{"compound": "Sr2MnRh4As3", "space_group": "P-4m2", "method": "DFT (r2SCAN)", "unsigned quadrupole coupling constant (QCC) of Mn [MHz]": 16.6, "highest zero-field quadrupole resonance frequency of the Mn nuclei [MHz]": 4.99}
{"compound": "TaNiVS4", "space_group": "Imma", "method": "DFT (r2SCAN)", "unsigned quadrupole coupling constant (QCC) of Ta [MHz]": 756, "highest zero-field quadrupole resonance frequency of the Ta nuclei [MHz]": 162, "V-site Vzz [×10²¹ V/m²]": 3.72, "η of the EFG at V": 0.46, "unsigned quadrupole coupling constant (QCC) of V [MHz]": 4.68, "highest zero-field quadrupole resonance frequency of the V nuclei [MHz]": 0.980}
{"compound": "Li2Mn3GaO8", "space_group": "C2/m", "method": "r²SCAN+U", "unsigned quadrupole coupling constant (QCC) of Ga [MHz]": 15.9, "highest zero-field quadrupole resonance frequency of the Ga nuclei [MHz]": 8.52}
{"compound": "Rb3LaSc2Se6", "space_group": "C2/m", "method": "r²SCAN+rVV10", "unsigned quadrupole coupling constant (QCC) of Sc [MHz]": 1.66, "highest zero-field quadrupole resonance frequency of the Sc nuclei [MHz]": 0.352}
{"compound": "SrGa2Sn2", "space_group": "I4/mmm", "method": "DFT (r2SCAN)", "unsigned quadrupole coupling constant (QCC) of Ga [MHz]": 22.8, "highest zero-field quadrupole resonance frequency of the Ga nuclei [MHz]": 11.4, "Sn-site Vzz [×10²¹ V/m²]": -16.9, "η of the EFG at Sn": 0.00}
{"compound": "SrCaMg", "space_group": "I4mm", "method": "DFT (r2SCAN)", "unsigned quadrupole coupling constant (QCC) of Ca [MHz]": 0.444, "highest zero-field quadrupole resonance frequency of the Ca nuclei [MHz]": 0.095, "Mg-site Vzz [×10²¹ V/m²]": 0.12, "η of the EFG at Mg": 0.00, "unsigned quadrupole coupling constant (QCC) of Mg [MHz]": 0.595, "highest zero-field quadrupole resonance frequency of the Mg nuclei [MHz]": 0.179}
{"compound": "Ta2W3Mo2", "space_group": "R-3m", "method": "DFT (r2SCAN)", "unsigned quadrupole coupling constant (QCC) of Mo [MHz]": 0.177, "highest zero-field quadrupole resonance frequency of the Mo nuclei [MHz]": 0.053}
{"compound": "Cu2NiGaS4", "space_group": "I-42m", "method": "DFT (r2SCAN)", "unsigned quadrupole coupling constant (QCC) of Ni [MHz]": 18.2, "highest zero-field quadrupole resonance frequency of the Ni nuclei [MHz]": 9.72, "Ga-site Vzz [×10²¹ V/m²]": 0.86, "η of the EFG at Ga": 0.41, "unsigned quadrupole coupling constant (QCC) of Ga [MHz]": 3.55, "highest zero-field quadrupole resonance frequency of the Ga nuclei [MHz]": 1.83}
{"compound": "Pt5Zn2Ga", "space_group": "Pbam", "method": "DFT (r2SCAN)", "unsigned quadrupole coupling constant (QCC) of Ga [MHz]": 24.2, "highest zero-field quadrupole resonance frequency of the Ga nuclei [MHz]": 12.5}
{"compound": "NaCaMn3Si5O14(OH)", "space_group": "P-1", "method": "r²SCAN+U", "unsigned quadrupole coupling constant (QCC) of Ca [MHz]": 3.61, "highest zero-field quadrupole resonance frequency of the Ca nuclei [MHz]": 0.725, "H-site Vzz [×10²¹ V/m²]": 1.70, "η of the EFG at H": 0.15, "unsigned quadrupole coupling constant (QCC) of H [MHz]": 0.118, "highest zero-field quadrupole resonance frequency of the H nuclei [MHz]": 0.093}
{"compound": "Cs4CuAuAs2", "space_group": "C2/m", "method": "r²SCAN+rVV10", "unsigned quadrupole coupling constant (QCC) of Cu [MHz]": 48.3, "highest zero-field quadrupole resonance frequency of the Cu nuclei [MHz]": 24.2, "As-site Vzz [×10²¹ V/m²]": 8.92, "η of the EFG at As": 0.35, "unsigned quadrupole coupling constant (QCC) of As [MHz]": 67.1, "highest zero-field quadrupole resonance frequency of the As nuclei [MHz]": 34.2}
{"compound": "BaSbF7", "space_group": "P2_1/c", "method": "DFT (r2SCAN)", "unsigned quadrupole coupling constant (QCC) of Sb [MHz]": 45.1, "highest zero-field quadrupole resonance frequency of the Sb nuclei [MHz]": 12.3}
{"compound": "Hf2TiNi4Ge4", "space_group": "Immm", "method": "DFT (r2SCAN)", "unsigned quadrupole coupling constant (QCC) of Ti [MHz]": 6.17, "highest zero-field quadrupole resonance frequency of the Ti nuclei [MHz]": 1.26, "Ni-site Vzz [×10²¹ V/m²]": 1.43, "η of the EFG at Ni": 0.89, "unsigned quadrupole coupling constant (QCC) of Ni [MHz]": 5.60, "highest zero-field quadrupole resonance frequency of the Ni nuclei [MHz]": 3.14}
{"compound": "MgCo3In2", "space_group": "P4/mmm", "method": "DFT (r2SCAN)", "unsigned quadrupole coupling constant (QCC) of In [MHz]": 27.3, "highest zero-field quadrupole resonance frequency of the In nuclei [MHz]": 4.28}
{"compound": "Ca2ZnGe", "space_group": "P2_1/m", "method": "DFT (r2SCAN)", "unsigned quadrupole coupling constant (QCC) of Ge [MHz]": 4.05, "highest zero-field quadrupole resonance frequency of the Ge nuclei [MHz]": 0.671}
{"compound": "Ca2Rh3PdGa4", "space_group": "P-4m2", "method": "DFT (r2SCAN)", "unsigned quadrupole coupling constant (QCC) of Pd [MHz]": 155, "highest zero-field quadrupole resonance frequency of the Pd nuclei [MHz]": 46.4}